DFT results

Task: estimate the r2SCAN+rVV10 result for Ba(PF6)2 (P1, triclinic).
Answer: elastic tensor component C11 36.2 GPa, elastic tensor component C12 18.1 GPa, elastic tensor component C13 10.8 GPa, elastic tensor component C22 40.3 GPa, elastic tensor component C23 9.3 GPa and elastic tensor component C33 32.5 GPa

Q: What does r²SCAN give for SrAg5Al7 (Imm2, orthorhombic)?
A: The elastic tensor component C44 is 44.0 GPa, the elastic tensor component C55 is 51.7 GPa and the elastic tensor component C66 is 52.6 GPa.

Task: estimate the r²SCAN result for ordered Sr0.5Ca1.5Si (Pmc2_1, orthorhombic).
Answer: elastic tensor component C11 73.7 GPa, elastic tensor component C12 31.4 GPa, elastic tensor component C13 20.3 GPa, elastic tensor component C22 68.1 GPa, elastic tensor component C23 21.0 GPa and elastic tensor component C33 61.1 GPa

Q: What does r2SCAN+rVV10 give for C10H11NO4 (P-1)?
A: The elastic tensor component C11 is 27.4 GPa, the elastic tensor component C12 is 11.1 GPa, the elastic tensor component C13 is 18.2 GPa, the elastic tensor component C22 is 17.0 GPa, the elastic tensor component C23 is 10.9 GPa and the elastic tensor component C33 is 51.5 GPa.

Q: What does r2SCAN+U give for CoSi(BO3)2 (R-3, rhombohedral)?
A: The elastic tensor component C11 is 479 GPa, the elastic tensor component C12 is 145 GPa, the elastic tensor component C13 is 90.3 GPa, the elastic tensor component C33 is 265 GPa, the elastic tensor component C44 is 70.3 GPa and the elastic tensor component C14 is 19.1 GPa.

Q: What does r²SCAN give for Sr2BiSbO6 (C2/m)?
A: The elastic tensor component C44 is 62.3 GPa, the elastic tensor component C55 is 67.2 GPa, the elastic tensor component C66 is 22.6 GPa, the elastic tensor component C15 is 9.1 GPa, the elastic tensor component C25 is -13.8 GPa and the elastic tensor component C35 is -22.4 GPa.

Q: What does r²SCAN give for Ti2NbIn (P4/mmm, tetragonal)?
A: The elastic tensor component C11 is 161 GPa, the elastic tensor component C12 is 99.9 GPa, the elastic tensor component C13 is 76.6 GPa, the elastic tensor component C33 is 145 GPa, the elastic tensor component C44 is 70.1 GPa and the elastic tensor component C66 is 64.1 GPa.

Q: What does r2SCAN+U give for CoP2O6 (C2/c, monoclinic)?
A: The elastic tensor component C11 is 88.1 GPa, the elastic tensor component C12 is 42.3 GPa, the elastic tensor component C13 is 46.8 GPa, the elastic tensor component C22 is 145 GPa, the elastic tensor component C23 is 67.1 GPa and the elastic tensor component C33 is 107 GPa.

Task: estimate the r²SCAN result for ScCoBN (P4/nmm, tetragonal).
Answer: elastic tensor component C11 346 GPa, elastic tensor component C12 168 GPa, elastic tensor component C13 145 GPa, elastic tensor component C33 448 GPa, elastic tensor component C44 129 GPa and elastic tensor component C66 155 GPa

Task: estimate the r2SCAN+rVV10 result for CsSbBr6 (C2/m, monoclinic) (remark: elastically unstable).
Answer: elastic tensor component C46 1.4 GPa

Q: What does r²SCAN give for Ag5Al4 (C2/m, monoclinic)?
A: The elastic tensor component C11 is 131 GPa, the elastic tensor component C12 is 84.7 GPa, the elastic tensor component C13 is 81.2 GPa, the elastic tensor component C22 is 142 GPa, the elastic tensor component C23 is 88.0 GPa and the elastic tensor component C33 is 149 GPa.

Q: What does r2SCAN+rVV10 give for La4AgTe2Se (P2/m, monoclinic)?
A: The elastic tensor component C44 is 39.6 GPa, the elastic tensor component C55 is 38.6 GPa, the elastic tensor component C66 is 26.9 GPa, the elastic tensor component C15 is -18.0 GPa and the elastic tensor component C25 is 20.2 GPa.

Q: What does r²SCAN give for x-Ca2SiO4 (P2_1/c, monoclinic)?
A: The elastic tensor component C11 is 105 GPa, the elastic tensor component C12 is 80.1 GPa, the elastic tensor component C13 is 55.0 GPa, the elastic tensor component C22 is 168 GPa, the elastic tensor component C23 is 75.4 GPa and the elastic tensor component C33 is 123 GPa.

Q: What does r²SCAN give for CaIrSn2 (Cmcm)?
A: The elastic tensor component C11 is 158 GPa, the elastic tensor component C12 is 46.4 GPa, the elastic tensor component C13 is 91.0 GPa, the elastic tensor component C22 is 128 GPa, the elastic tensor component C23 is 49.5 GPa and the elastic tensor component C33 is 117 GPa.

Task: estimate the r²SCAN result for Ca3Pt2Si4 (C2/m, monoclinic).
Answer: elastic tensor component C11 114 GPa, elastic tensor component C12 62.3 GPa, elastic tensor component C13 65.6 GPa, elastic tensor component C22 179 GPa, elastic tensor component C23 71.9 GPa and elastic tensor component C33 136 GPa

Q: What does r²SCAN give for CaNiAl4 (Pmma, orthorhombic)?
A: The elastic tensor component C11 is 166 GPa, the elastic tensor component C12 is 51.9 GPa, the elastic tensor component C13 is 30.2 GPa, the elastic tensor component C22 is 175 GPa, the elastic tensor component C23 is 45.8 GPa and the elastic tensor component C33 is 128 GPa.

Task: estimate the r2SCAN+rVV10 result for B1 RbH.
Answer: elastic tensor component C11 30.9 GPa, elastic tensor component C12 3.8 GPa and elastic tensor component C44 6.8 GPa

Q: What does r²SCAN give for Li4NbO4 (I4/m, tetragonal)?
A: The elastic tensor component C11 is 125 GPa, the elastic tensor component C12 is 66.3 GPa, the elastic tensor component C13 is 53.5 GPa, the elastic tensor component C33 is 129 GPa, the elastic tensor component C44 is 34.5 GPa and the elastic tensor component C66 is 88.0 GPa.

Q: What does r²SCAN give for Ca2Cu2AsP (P-6m2, hexagonal)?
A: The elastic tensor component C11 is 188 GPa, the elastic tensor component C12 is 50.1 GPa, the elastic tensor component C13 is 34.0 GPa, the elastic tensor component C33 is 101 GPa and the elastic tensor component C44 is 41.9 GPa.

Task: estimate the r²SCAN result for Mg3Ag8 (C2/m, monoclinic).
Answer: elastic tensor component C46 -0.5 GPa

Q: What does r²SCAN give for Li2VO2(PO4) (Pna2_1, orthorhombic)?
A: The elastic tensor component C11 is 105 GPa, the elastic tensor component C12 is 24.2 GPa, the elastic tensor component C13 is 48.4 GPa, the elastic tensor component C22 is 158 GPa, the elastic tensor component C23 is 34.3 GPa and the elastic tensor component C33 is 154 GPa.

Task: estimate the r2SCAN+rVV10 result for HgVO3 (P-1, triclinic).
Answer: elastic tensor component C44 33.8 GPa, elastic tensor component C55 21.0 GPa, elastic tensor component C66 22.5 GPa, elastic tensor component C14 -5.0 GPa, elastic tensor component C15 -7.2 GPa and elastic tensor component C16 7.9 GPa

Task: estimate the r2SCAN+rVV10 result for C24H26Co (P-1, triclinic).
Answer: elastic tensor component C11 17.6 GPa, elastic tensor component C12 7.4 GPa, elastic tensor component C13 6.5 GPa, elastic tensor component C22 15.7 GPa, elastic tensor component C23 4.7 GPa and elastic tensor component C33 21.9 GPa

Q: What does r²SCAN give for tetragonal PdO (P4_2/mmc, tetragonal)?
A: The elastic tensor component C11 is 252 GPa, the elastic tensor component C12 is 94.1 GPa, the elastic tensor component C13 is 162 GPa, the elastic tensor component C33 is 355 GPa, the elastic tensor component C44 is 24.7 GPa and the elastic tensor component C66 is 17.5 GPa.

Q: What does r²SCAN give for Ni3PtSi4 (P2_1/m, monoclinic)?
A: The elastic tensor component C11 is 298 GPa, the elastic tensor component C12 is 160 GPa, the elastic tensor component C13 is 111 GPa, the elastic tensor component C22 is 254 GPa, the elastic tensor component C23 is 149 GPa and the elastic tensor component C33 is 264 GPa.

Task: estimate the r²SCAN result for epsilon-Fe2N.
Answer: elastic tensor component C11 284 GPa, elastic tensor component C12 114 GPa, elastic tensor component C13 114 GPa, elastic tensor component C33 286 GPa, elastic tensor component C44 94.3 GPa and elastic tensor component C15 -2.4 GPa

Q: What does r2SCAN+rVV10 give for CdBiSb (P1, triclinic)?
A: The elastic tensor component C46 is 1.1 GPa.

Q: What does r²SCAN give for Ca2Mg3Au2 (C2/m, monoclinic)?
A: The elastic tensor component C44 is 41.2 GPa, the elastic tensor component C55 is 21.3 GPa, the elastic tensor component C66 is 28.5 GPa, the elastic tensor component C15 is -0.4 GPa, the elastic tensor component C25 is 1.6 GPa and the elastic tensor component C35 is 7.2 GPa.

Q: What does r2SCAN+rVV10 give for C2H6N4O (P2_1/c, monoclinic)?
A: The elastic tensor component C11 is 17.3 GPa, the elastic tensor component C12 is 11.3 GPa, the elastic tensor component C13 is 18.0 GPa, the elastic tensor component C22 is 42.9 GPa, the elastic tensor component C23 is 24.8 GPa and the elastic tensor component C33 is 45.6 GPa.

Q: What does r²SCAN give for HfZr6In5 (P2/m)?
A: The elastic tensor component C11 is 178 GPa, the elastic tensor component C12 is 82.4 GPa, the elastic tensor component C13 is 35.4 GPa, the elastic tensor component C22 is 157 GPa, the elastic tensor component C23 is 69.1 GPa and the elastic tensor component C33 is 195 GPa.

Task: estimate the r2SCAN+rVV10 result for BaCaMgSbP (Cmc2_1, orthorhombic).
Answer: elastic tensor component C44 17.7 GPa, elastic tensor component C55 32.8 GPa and elastic tensor component C66 40.7 GPa

Task: estimate the r2SCAN+U+rVV10 result for CaMn(HAsO4)2·2H2O (P-1).
Answer: elastic tensor component C11 118 GPa, elastic tensor component C12 28.8 GPa, elastic tensor component C13 25.8 GPa, elastic tensor component C22 91.2 GPa, elastic tensor component C23 30.8 GPa and elastic tensor component C33 98.1 GPa